First-principles data

According to DFT (r2SCAN), TiNbSn (Cmcm) has a cell volume V (Z = 4) of 224.2 Å³. According to PET-OMat-S (machine-learned potential), Ta₂V₂Si₄As₃P (I4mm) has a cell volume V of 363.1 Å³ and a number of formula units Z of 2.